Formula & Space group & Case & Theory & Remark & Result \\
\hline
Sc2CuGe & P21/m & - & r2SCAN & - & E above hull 67 meV/atom; cohesion energy 4.58 eV per atom; density of states at the Fermi energy 0.60 per eV per atom; unrenormalised electronic heat capacity coefficient 5.68 mJ/(mol K²); ρ 5.10 g/cm3 \\
RhNiFeTi & Pmmm, No. 47 & - & r2SCAN & - & E above hull 60 meV/atom; cohesion energy 5.31 eV per atom; density of states at the Fermi energy 0.52 per eV per atom; unrenormalised electronic heat capacity coefficient 4.88 mJ/(mol K²); ρ 8.58 g/cm3 \\
GaInMg & Amm2, No. 38 & - & r2SCAN & - & E above hull 90 meV/atom; cohesion energy 2.37 eV per atom; density of states at the Fermi energy 0.37 per eV per atom; unrenormalised electronic heat capacity coefficient 2.64 mJ/(mol K²); ρ 5.50 g/cm3 \\
perovskite-type Rh$_{3}$ScB & - & - & PBEsol+DMFT & - & γ$_{el}$ 9.995 mJ/(mol K²) \\
Ir$_{3}$Fe$_{2}$ & R$\bar{3}$m, No. 166 & - & PBEsol+DMFT & - & γ$_{el}$ 58.55 mJ/(mol K²) \\
Sc2CrAuC & P4/mmm & - & r2SCAN & - & E above hull 21 meV/atom; cohesion energy 5.10 eV per atom; density of states at the Fermi energy 0.38 per eV per atom; unrenormalised electronic heat capacity coefficient 4.50 mJ/(mol K²); ρ 7.22 g/cm3; formation enthalpy with spin-orbit coupling -0.596 eV per atom \\
Al$_{4}$RhFe$_{2}$ & P2/m, No. 10 & - & r2SCAN & - & E above hull 69 meV/atom; cohesion energy 4.61 eV per atom; density of states at the Fermi energy 0.32 per eV per atom; unrenormalised electronic heat capacity coefficient 5.32 mJ/(mol K²); ρ 5.42 g/cm3 \\
Al$_{15}$Au$_{3}$Cu$_{2}$Y$_{5}$ & I4mm, No. 107 & - & r2SCAN & - & E above hull 1 meV/atom; cohesion energy 4.29 eV per atom; density of states at the Fermi energy 0.23 per eV per atom; unrenormalised electronic heat capacity coefficient 13.8 mJ/(mol K²); ρ 5.51 g/cm3; formation enthalpy with spin-orbit coupling -0.596 eV per atom \\
ZnMg$_{5}$Y$_{6}$ & Cmmm, No. 65 & - & r2SCAN & - & E above hull 14 meV/atom; cohesion energy 3.04 eV per atom; density of states at the Fermi energy 1.11 per eV per atom; unrenormalised electronic heat capacity coefficient 31.4 mJ/(mol K²); ρ 3.71 g/cm3 \\
In$_{2}$Sc$_{6}$B & Fm$\bar{3}$m, No. 225 & - & r2SCAN & - & E above hull 0.0 meV/atom; cohesion energy 4.40 eV per atom; density of states at the Fermi energy 0.74 per eV per atom; unrenormalised electronic heat capacity coefficient 15.66 mJ/(mol K²); ρ 4.35 g/cm3 \\
Y$_{4}$CO$_{2}$N & I4/mmm, No. 139 & - & r2SCAN & - & E above hull 28 meV/atom; cohesion energy 6.60 eV per atom; density of states at the Fermi energy 0.17 per eV per atom; unrenormalised electronic heat capacity coefficient 3.28 mJ/(mol K²); ρ 5.85 g/cm3 \\
NbPtS2Se2 & Pm & - & PBEsol+DMFT & - & γ$_{el}$ 7.410 mJ/(mol K²) \\
Sm$_{2}$O$_{2}$Te & I4/mmm, No. 139 & - & r2SCAN & - & 50 K vibrational entropy 20.0 J/(mol K); 100 K vibrational entropy 55.5 J/(mol K); 200 K vibrational entropy 110.5 J/(mol K); 298 K vibrational entropy 151.5 J/(mol K); 600 K vibrational entropy 231.5 J/(mol K); 1000 K vibrational entropy 294.0 J/(mol K) \\
FeRhIr2 & P4/mmm & - & r2SCAN & - & E above hull 53 meV/atom; cohesion energy 6.16 eV per atom; density of states at the Fermi energy 0.88 per eV per atom; unrenormalised electronic heat capacity coefficient 8.28 mJ/(mol K²); ρ 16.61 g/cm3; formation enthalpy with spin-orbit coupling -0.082 eV per atom \\
Ga$_{4}$V$_{2}$Sc & I4/mmm, No. 139 & - & r2SCAN & - & E above hull 0.0 meV/atom; cohesion energy 4.04 eV per atom; density of states at the Fermi energy 0.42 per eV per atom; unrenormalised electronic heat capacity coefficient 6.86 mJ/(mol K²); ρ 6.45 g/cm3 \\
BiSnSe & R3m & - & r²SCAN+rVV10 & - & E above hull 87 meV/atom; cohesion energy 3.14 eV per atom; density of states at the Fermi energy 0.10 per eV per atom; unrenormalised electronic heat capacity coefficient 0.72 mJ/(mol K²); ρ 7.23 g/cm3; formation enthalpy with spin-orbit coupling -0.227 eV per atom \\
BeB$_{2}$O$_{4}$ & R$\bar{3}$, No. 148 & - & r²SCAN, harmonic & - & first phonon band gap edge ratio from r2SCAN (upper/lower, 1 when there is no gap) 1.01; zero-point energy (r2SCAN) 131.0 meV/atom; vibrational contribution to the entropy at 298 K using the r²SCAN functional 44.8 J/(mol K) \\
SnCo$_{2}$Sc$_{2}$ & Cmmm, No. 65 & - & r2SCAN & - & E above hull 62 meV/atom; cohesion energy 4.55 eV per atom; density of states at the Fermi energy 0.42 per eV per atom; unrenormalised electronic heat capacity coefficient 5.00 mJ/(mol K²); ρ 6.19 g/cm3; formation enthalpy with spin-orbit coupling -0.394 eV per atom \\
AlAu$_{3}$La$_{3}$ & C2/m, No. 12 & - & r2SCAN & - & E above hull 49 meV/atom; cohesion energy 4.48 eV per atom; density of states at the Fermi energy 0.83 per eV per atom; unrenormalised electronic heat capacity coefficient 13.72 mJ/(mol K²); ρ 9.41 g/cm3; formation enthalpy with spin-orbit coupling -0.847 eV per atom \\
Zn$_{2}$Ni$_{6}$C & Fm$\bar{3}$m, No. 225 & (111)-oriented surface, 16.6 Å thin film & PBEsol+DMFT & - & γ$_{el}$ 12.204 mJ/(mol K²) \\
CoMn$_{3}$AsP$_{3}$ & Pm, No. 6 & - & r2SCAN & - & E above hull 76 meV/atom; cohesion energy 3.90 eV per atom; density of states at the Fermi energy 0.25 per eV per atom; unrenormalised electronic heat capacity coefficient 4.72 mJ/(mol K²); ρ 6.35 g/cm3 \\
AuPdVTa & P4mm, No. 99 & - & r2SCAN & - & E above hull 28 meV/atom; cohesion energy 5.28 eV per atom; density of states at the Fermi energy 0.40 per eV per atom; unrenormalised electronic heat capacity coefficient 3.80 mJ/(mol K²); ρ 13.82 g/cm3; formation enthalpy with spin-orbit coupling -0.257 eV per atom \\
La3Pt2Ga3 & P-62m & - & r2SCAN & - & E above hull 160 meV/atom; cohesion energy 4.85 eV per atom; density of states at the Fermi energy 0.69 per eV per atom; unrenormalised electronic heat capacity coefficient 12.96 mJ/(mol K²); ρ 8.76 g/cm3; formation enthalpy with spin-orbit coupling -0.868 eV per atom \\
amorphous Hf61Ba39 oxide & - & - & r²SCAN+rVV10 & a learned potential made the glass & vibrational entropy (300 K) 3.01 k_B per atom; vibrational zero-point energy 57.8 meV/atom \\